{"compound": "Na3NXe", "space_group": "Pm-3m", "method": "r2SCAN+rVV10", "unit cell volume [Å³]": 115.6, "number of atoms in the cell": 5, "volume per atom [Å³]": 23.13}
{"compound": "Ga3P2Sb", "space_group": "Imm2", "method": "PBE", "unit cell volume (12 atoms) [Å³]": 282.5}
{"compound": "SrO2", "space_group": "C2/c", "method": "HSE06", "unit cell volume (12 atoms) [Å³]": 181.8}
{"compound": "Sr2Ni3O5", "space_group": "Immm", "method": "PBEsol", "unit cell volume [Å³]": 236.4, "number of formula units Z": 2, "volume per atom [Å³]": 11.82}
{"compound": "ScGe2SbTe5", "space_group": "P3m1", "method": "rev-vdW-DF2", "unit cell volume [Å³]": 262.5, "number of formula units Z": 1}
{"compound": "WTe2", "space_group": "Pmn21", "method": "PBE+D3(BJ)", "unit cell volume [Å³]": 295.2, "number of formula units Z": 4, "volume per atom [Å³]": 24.60}
{"compound": "InScGaAlS6", "space_group": "R3", "method": "SevenNet-0 (machine-learned potential)", "unit cell volume (hexagonal axes) [Å³]": 599.4, "number of formula units Z": 3}
{"compound": "AgLi2CuS2", "space_group": "P-6m2", "method": "SevenNet-0 (machine-learned potential)", "unit cell volume (Z = 1) [Å³]": 102.2, "volume per atom [Å³]": 17.04}
{"compound": "WNbAlN3", "space_group": "P-62c", "method": "PBE", "unit cell volume (12 atoms) [Å³]": 130.3}
{"compound": "LaRh2Si2P", "space_group": "I4/mmm", "method": "PBEsol", "unit cell volume [Å³]": 225.7, "number of formula units Z": 2}
{"compound": "InGa3Sb3As", "space_group": "Amm2", "method": "r2SCAN", "unit cell volume [Å³]": 462.9, "number of formula units Z": 2}
{"compound": "HfRhNiSn", "space_group": "F-43m", "method": "r2SCAN-L", "unit cell volume [Å³]": 260.2, "number of formula units Z": 4}